DFT results

InSbTe2 (R3m) by r²SCAN+rVV10 → stiffness coefficient c11 48.5 GPa, stiffness coefficient c12 18.6 GPa, stiffness coefficient c13 16.3 GPa, stiffness coefficient c33 40.0 GPa, stiffness coefficient c44 15.9 GPa, stiffness coefficient c14 -3.6 GPa
C4H8Br4STe (P-1, no. 2) by r²SCAN+rVV10 → stiffness coefficient c45 -1.1 GPa, stiffness coefficient c46 -0.6 GPa, stiffness coefficient c56 -0.2 GPa
Zr2Ni2GaSb (I-42d, no. 122) by r2SCAN → stiffness coefficient c11 257 GPa, stiffness coefficient c12 77.5 GPa, stiffness coefficient c13 76.4 GPa, stiffness coefficient c33 252 GPa, stiffness coefficient c44 76.5 GPa, stiffness coefficient c66 77.2 GPa
CaFeAl11 (C2/m, no. 12) by r2SCAN → stiffness coefficient c44 48.3 GPa, stiffness coefficient c55 46.0 GPa, stiffness coefficient c66 47.8 GPa, stiffness coefficient c15 0.4 GPa, stiffness coefficient c25 -6.5 GPa, stiffness coefficient c35 2.9 GPa
BaLaCuS3 (Pnma, no. 62) by r2SCAN → stiffness coefficient c11 111 GPa, stiffness coefficient c12 38.1 GPa, stiffness coefficient c13 48.8 GPa, stiffness coefficient c22 113 GPa, stiffness coefficient c23 48.5 GPa, stiffness coefficient c33 94.1 GPa
KTaS5 (P21/c) by r2SCAN → stiffness coefficient c46 -3.2 GPa
La2CrSbO7 (Imma, no. 74) by r²SCAN+U → stiffness coefficient c44 97.2 GPa, stiffness coefficient c55 99.4 GPa, stiffness coefficient c66 78.4 GPa
La4Ag2S (C2/m, no. 12) by r2SCAN → stiffness coefficient c44 19.4 GPa, stiffness coefficient c55 19.8 GPa, stiffness coefficient c66 21.9 GPa, stiffness coefficient c15 1.3 GPa, stiffness coefficient c25 0.2 GPa, stiffness coefficient c35 -0.2 GPa
AgCrOF4 (P-1) by r²SCAN+U → stiffness coefficient c24 -0.8 GPa, stiffness coefficient c25 1.0 GPa, stiffness coefficient c26 -8.0 GPa, stiffness coefficient c34 4.4 GPa, stiffness coefficient c35 8.8 GPa, stiffness coefficient c36 -5.2 GPa
C2H2N10Rb2 (P21/c, no. 14) by r²SCAN+rVV10 → stiffness coefficient c11 34.5 GPa, stiffness coefficient c12 25.6 GPa, stiffness coefficient c13 13.1 GPa, stiffness coefficient c22 49.2 GPa, stiffness coefficient c23 18.2 GPa, stiffness coefficient c33 32.8 GPa
La9AlGe3S21 (R3, no. 146) by r2SCAN → stiffness coefficient c15 0.0 GPa
MnPd4Cu4 (I4/mmm, no. 139) by r2SCAN → stiffness coefficient c11 259 GPa, stiffness coefficient c12 90.4 GPa, stiffness coefficient c13 141 GPa, stiffness coefficient c33 210 GPa, stiffness coefficient c44 85.0 GPa, stiffness coefficient c66 30.1 GPa
Sc5In2Al (I4/mmm, no. 139) by r2SCAN → stiffness coefficient c11 116 GPa, stiffness coefficient c12 27.6 GPa, stiffness coefficient c13 63.1 GPa, stiffness coefficient c33 85.6 GPa, stiffness coefficient c44 61.8 GPa, stiffness coefficient c66 44.9 GPa
AlCrO4 (Cmmm, no. 65) by r²SCAN+U → stiffness coefficient c44 135 GPa, stiffness coefficient c55 173 GPa, stiffness coefficient c66 62.6 GPa
Ag3(O2)F2 (C2/m, no. 12) by r2SCAN → stiffness coefficient c11 102 GPa, stiffness coefficient c12 89.7 GPa, stiffness coefficient c13 64.5 GPa, stiffness coefficient c22 116 GPa, stiffness coefficient c23 72.7 GPa, stiffness coefficient c33 58.0 GPa
PrV2Al20 (Fd-3m, no. 227) by r2SCAN → stiffness coefficient c11 176 GPa, stiffness coefficient c12 60.6 GPa, stiffness coefficient c44 67.7 GPa